{"formula": "orthorhombic YTi3Bi4", "sg": "Fmmm", "xc": "r2SCAN", "states at the Fermi level per eV per atom of its element (Y 4d)": 0.45, "states at the Fermi level per eV per atom of its element (Ti 3d)": 0.65, "states at the Fermi level per eV per atom of its element (Bi 6s)": 0.008, "states at the Fermi level per eV per atom of its element (Bi 6p)": 0.10}
{"formula": "orthorhombic Mg5Rh2Pt", "sg": "Pbam", "xc": "r2SCAN", "states at the Fermi level per eV per atom of its element (Rh 4d)": 0.63, "states at the Fermi level per eV per atom of its element (Pt 5d)": 0.18}
{"formula": "tetragonal Sn4SbTe3", "sg": "I4/mmm", "xc": "r²SCAN+rVV10", "states at the Fermi level per eV per atom of its element (Sn 5s)": 0.16, "states at the Fermi level per eV per atom of its element (Sn 5p)": 0.19, "states at the Fermi level per eV per atom of its element (Sb 5s)": 0.043, "states at the Fermi level per eV per atom of its element (Sb 5p)": 0.86, "states at the Fermi level per eV per atom of its element (Te 5s)": 0.018, "states at the Fermi level per eV per atom of its element (Te 5p)": 0.28}
{"formula": "orthorhombic ScTi2In", "sg": "Ama2", "xc": "r2SCAN", "states at the Fermi level per eV per atom of its element (Sc 3d)": 0.45, "states at the Fermi level per eV per atom of its element (Ti 3d)": 0.53, "states at the Fermi level per eV per atom of its element (In 5s)": 0.006, "states at the Fermi level per eV per atom of its element (In 5p)": 0.089}
{"formula": "tetragonal Ni2Pt2GeSi", "sg": "P4mm", "xc": "r2SCAN", "states at the Fermi level per eV per atom of its element (Ni 3d)": 0.14, "states at the Fermi level per eV per atom of its element (Pt 5d)": 0.056, "states at the Fermi level per eV per atom of its element (Ge 4s)": 0.028, "states at the Fermi level per eV per atom of its element (Ge 4p)": 0.10, "states at the Fermi level per eV per atom of its element (Si 3p)": 0.10}
{"formula": "monoclinic MgSn2Bi", "sg": "P2_1/m", "xc": "r²SCAN+rVV10", "states at the Fermi level per eV per atom of its element (Sn 5s)": 0.072, "states at the Fermi level per eV per atom of its element (Sn 5p)": 0.35, "states at the Fermi level per eV per atom of its element (Bi 6s)": 0.021, "states at the Fermi level per eV per atom of its element (Bi 6p)": 0.32}
{"formula": "monoclinic V5Mo5Cr2", "sg": "C2/m", "xc": "r2SCAN", "states at the Fermi level per eV per atom of its element (V 3d)": 0.72, "states at the Fermi level per eV per atom of its element (Mo 4d)": 0.33, "states at the Fermi level per eV per atom of its element (Cr 3d)": 0.59}
{"formula": "MgAu2Zn4", "sg": "R-3m", "xc": "r2SCAN", "states at the Fermi level per eV per atom of its element (Au 5d)": 0.049, "states at the Fermi level per eV per atom of its element (Zn 3d)": 0.005}
{"formula": "Ra4LuIr3O12", "sg": "R-3m", "xc": "r2SCAN", "states at the Fermi level per eV per atom of its element (Ra 6d)": 0.061, "states at the Fermi level per eV per atom of its element (Lu 5d)": 0.055, "states at the Fermi level per eV per atom of its element (Lu 4f)": 0.028, "states at the Fermi level per eV per atom of its element (Ir 5d)": 1.24, "states at the Fermi level per eV per atom of its element (O 2p)": 0.26}
{"formula": "tetragonal Sr4YSe5", "sg": "I4/m", "xc": "r²SCAN+rVV10", "states at the Fermi level per eV per atom of its element (Sr 4d)": 0.32, "states at the Fermi level per eV per atom of its element (Y 4d)": 1.01, "states at the Fermi level per eV per atom of its element (Se 4p)": 0.037}
{"formula": "orthorhombic CrPd5Cu2", "sg": "Pbam", "xc": "r2SCAN", "states at the Fermi level per eV per atom of its element (Cr 3d)": 1.04, "states at the Fermi level per eV per atom of its element (Pd 4d)": 0.43, "states at the Fermi level per eV per atom of its element (Cu 3d)": 0.12}
{"formula": "tetragonal La4ZnAl3", "sg": "P4/mmm", "xc": "r2SCAN", "states at the Fermi level per eV per atom of its element (La 5d)": 0.80, "states at the Fermi level per eV per atom of its element (La 4f)": 0.11, "states at the Fermi level per eV per atom of its element (Zn 3d)": 0.017, "states at the Fermi level per eV per atom of its element (Al 3p)": 0.41}
{"formula": "triclinic Ti4Ta2Nb2Mo", "sg": "P-1", "xc": "r2SCAN", "states at the Fermi level per eV per atom of its element (Ti 3d)": 1.27, "states at the Fermi level per eV per atom of its element (Ta 5d)": 0.89, "states at the Fermi level per eV per atom of its element (Nb 4d)": 1.14, "states at the Fermi level per eV per atom of its element (Mo 4d)": 0.45}
{"formula": "tetragonal Hf2NbZn", "sg": "P4/mmm", "xc": "r2SCAN", "states at the Fermi level per eV per atom of its element (Hf 5d)": 1.04, "states at the Fermi level per eV per atom of its element (Nb 4d)": 1.31, "states at the Fermi level per eV per atom of its element (Zn 3d)": 0.021}
{"formula": "Nb6NiRu5", "sg": "C2/m", "xc": "r2SCAN", "states at the Fermi level per eV per atom of its element (Nb 4d)": 0.78, "states at the Fermi level per eV per atom of its element (Ni 3d)": 0.42, "states at the Fermi level per eV per atom of its element (Ru 4d)": 0.53}
{"formula": "orthorhombic La2Au3Al4Si2", "sg": "Cmmm", "xc": "r2SCAN", "states at the Fermi level per eV per atom of its element (La 5d)": 0.66, "states at the Fermi level per eV per atom of its element (La 4f)": 0.072, "states at the Fermi level per eV per atom of its element (Au 5d)": 0.062, "states at the Fermi level per eV per atom of its element (Al 3p)": 0.29, "states at the Fermi level per eV per atom of its element (Si 3p)": 0.18}
{"formula": "tetragonal Y2Ru5Ga9", "sg": "I4/mmm", "xc": "r2SCAN", "states at the Fermi level per eV per atom of its element (Y 4d)": 0.16, "states at the Fermi level per eV per atom of its element (Ru 4d)": 0.35, "states at the Fermi level per eV per atom of its element (Ga 4s)": 0.007, "states at the Fermi level per eV per atom of its element (Ga 4p)": 0.074}
{"formula": "orthorhombic Y11Ni4In9", "sg": "Cmmm", "xc": "r2SCAN", "states at the Fermi level per eV per atom of its element (Y 4d)": 0.68, "states at the Fermi level per eV per atom of its element (Ni 3d)": 0.26, "states at the Fermi level per eV per atom of its element (In 5s)": 0.032, "states at the Fermi level per eV per atom of its element (In 5p)": 0.27}
{"formula": "cubic Sr2HfTaO6", "sg": "Fm-3m", "xc": "r2SCAN", "states at the Fermi level per eV per atom of its element (Sr 4d)": 0.074, "states at the Fermi level per eV per atom of its element (Hf 5d)": 0.57, "states at the Fermi level per eV per atom of its element (Ta 5d)": 1.12, "states at the Fermi level per eV per atom of its element (O 2p)": 0.028}
{"formula": "orthorhombic Mg6Pd5Bi", "sg": "Immm", "xc": "r2SCAN", "states at the Fermi level per eV per atom of its element (Pd 4d)": 0.14, "states at the Fermi level per eV per atom of its element (Bi 6s)": 0.031, "states at the Fermi level per eV per atom of its element (Bi 6p)": 0.40}
{"formula": "monoclinic La6P3TeSe2", "sg": "C2/m", "xc": "r²SCAN+rVV10", "states at the Fermi level per eV per atom of its element (La 5d)": 0.62, "states at the Fermi level per eV per atom of its element (La 4f)": 0.093, "states at the Fermi level per eV per atom of its element (P 3p)": 0.059, "states at the Fermi level per eV per atom of its element (Te 5s)": 0.002, "states at the Fermi level per eV per atom of its element (Te 5p)": 0.072, "states at the Fermi level per eV per atom of its element (Se 4p)": 0.064}
{"formula": "hexagonal ZrMn6Ga2Sn4", "sg": "P6/mmm", "xc": "r2SCAN", "states at the Fermi level per eV per atom of its element (Zr 4d)": 0.87, "states at the Fermi level per eV per atom of its element (Mn 3d)": 0.59, "states at the Fermi level per eV per atom of its element (Ga 4s)": 0.044, "states at the Fermi level per eV per atom of its element (Ga 4p)": 0.58, "states at the Fermi level per eV per atom of its element (Sn 5s)": 0.050, "states at the Fermi level per eV per atom of its element (Sn 5p)": 0.21}
{"formula": "tetragonal La2Pd3Al4Sn", "sg": "P-4m2", "xc": "r2SCAN", "states at the Fermi level per eV per atom of its element (La 5d)": 1.05, "states at the Fermi level per eV per atom of its element (La 4f)": 0.079, "states at the Fermi level per eV per atom of its element (Pd 4d)": 0.21, "states at the Fermi level per eV per atom of its element (Al 3p)": 0.53, "states at the Fermi level per eV per atom of its element (Sn 5s)": 0.035, "states at the Fermi level per eV per atom of its element (Sn 5p)": 0.21}
{"formula": "orthorhombic Sc2PdCuAl4", "sg": "Amm2", "xc": "r2SCAN", "states at the Fermi level per eV per atom of its element (Sc 3d)": 0.63, "states at the Fermi level per eV per atom of its element (Pd 4d)": 0.088, "states at the Fermi level per eV per atom of its element (Cu 3d)": 0.066, "states at the Fermi level per eV per atom of its element (Al 3p)": 0.19}
{"formula": "tetragonal Ni7GeSb2P2", "sg": "I4/mmm", "xc": "r2SCAN", "states at the Fermi level per eV per atom of its element (Ni 3d)": 0.41, "states at the Fermi level per eV per atom of its element (Ge 4s)": 0.022, "states at the Fermi level per eV per atom of its element (Ge 4p)": 0.25, "states at the Fermi level per eV per atom of its element (Sb 5s)": 0.079, "states at the Fermi level per eV per atom of its element (Sb 5p)": 0.34, "states at the Fermi level per eV per atom of its element (P 3p)": 0.30}
{"formula": "EuZrS3", "sg": "Pnma", "xc": "r2SCAN", "states at the Fermi level per eV per atom of its element (Eu 5d)": 0.021, "states at the Fermi level per eV per atom of its element (Eu 4f)": 2.09, "states at the Fermi level per eV per atom of its element (Zr 4d)": 0.057, "states at the Fermi level per eV per atom of its element (S 3p)": 0.017}
{"formula": "orthorhombic Fe4Zn", "sg": "Fmmm", "xc": "r2SCAN", "states at the Fermi level per eV per atom of its element (Fe 3d)": 0.51, "states at the Fermi level per eV per atom of its element (Zn 3d)": 0.011}
{"formula": "tetragonal La2PdGa3Ge4", "sg": "P-4m2", "xc": "r2SCAN", "states at the Fermi level per eV per atom of its element (La 5d)": 0.29, "states at the Fermi level per eV per atom of its element (La 4f)": 0.12, "states at the Fermi level per eV per atom of its element (Pd 4d)": 0.15, "states at the Fermi level per eV per atom of its element (Ga 4s)": 0.065, "states at the Fermi level per eV per atom of its element (Ga 4p)": 0.14, "states at the Fermi level per eV per atom of its element (Ge 4s)": 0.045}
{"formula": "monoclinic Ba2PdPtAu6", "sg": "C2/m", "xc": "r2SCAN", "states at the Fermi level per eV per atom of its element (Ba 5d)": 0.18, "states at the Fermi level per eV per atom of its element (Pd 4d)": 0.21, "states at the Fermi level per eV per atom of its element (Pt 5d)": 0.25, "states at the Fermi level per eV per atom of its element (Au 5d)": 0.057}
{"formula": "monoclinic Cr5Se8", "sg": "C2/m", "xc": "r2SCAN", "states at the Fermi level per eV per atom of its element (Cr 3d)": 0.25, "states at the Fermi level per eV per atom of its element (Se 4p)": 0.29}
{"formula": "hexagonal Nb4C2SbP", "sg": "P-6m2", "xc": "r2SCAN", "states at the Fermi level per eV per atom of its element (Nb 4d)": 0.75, "states at the Fermi level per eV per atom of its element (C 2p)": 0.087, "states at the Fermi level per eV per atom of its element (Sb 5s)": 0.023, "states at the Fermi level per eV per atom of its element (Sb 5p)": 0.24, "states at the Fermi level per eV per atom of its element (P 3p)": 0.089}
{"formula": "monoclinic Ba2Zn2In", "sg": "C2/m", "xc": "r2SCAN", "states at the Fermi level per eV per atom of its element (Ba 5d)": 0.93, "states at the Fermi level per eV per atom of its element (Zn 3d)": 0.008, "states at the Fermi level per eV per atom of its element (In 5s)": 0.033, "states at the Fermi level per eV per atom of its element (In 5p)": 1.02}